RPBE gives C$_{2}$NTi$_{3}$(010) (Immm) an adsorption energy of CO calculated with the RPBE functional of -0.74 eV.